{"compound": "lithium zirconium nitride LiZr₃N₄", "space_group": "I4/mmm", "method": "phonons alone in r2SCAN, at 300 K", "r2SCAN electron mean free path at 300 K [nm]": 8.6}